Pb5S2Se2Te (C2/m) by PET-OMAD-S (machine-learned potential) → unit cell volume 565.1 Å³, number of formula units Z 2
C49 TiSi2 (Cmcm) by r2SCAN+D3(BJ)-ATM → unit cell volume 167.5 Å³, number of atoms in the cell 12
aragonite-type PbCO3 by DFT-r2SCAN → unit cell volume 270.4 Å³, number of atoms in the cell 20
Sc3InO6 (R3) by MACE-MPA-0 (machine-learned potential) → unit cell volume (hexagonal axes) 369.3 Å³, number of formula units Z 3, volume per atom 12.31 Å³
ordered Mg0.25Zn0.75S (Pm-3m) by SevenNet-l3i5 (machine-learned potential) → unit cell volume (8 atoms) 136.7 Å³
Cs2As2OF10 (P2_1/m) by DFT-r2SCAN → unit cell volume (Z = 2) 528.0 Å³
BaFeAlO4 (P63) by r2SCAN+U+rVV10 → unit cell volume (Z = 2) 217.1 Å³, volume per atom 15.51 Å³
Fe6CoPtNi4 (Amm2) by DFT-r2SCAN → unit cell volume 282.1 Å³, number of atoms in the cell 24